Calculated properties

BePo (F-43m) was studied in HSE06 hybrid DFT, where its hole density-of-states effective mass (HSE06) equals 0.44 m0, its valence band complexity factor N_v*K* from HSE06 equals 2.0, its hole mass m_h along the lowest-mass direction with the HSE06 hybrid functional equals 0.27 m0, its maximum effective mass of holes over all directions with the HSE06 hybrid functional equals 0.27 m0, its minimum vertical separation between the two highest valence bands near the VBM (HSE06) equals 0.00 eV and its assured hole Fermi surface complexity factor (HSE06) equals 2.0.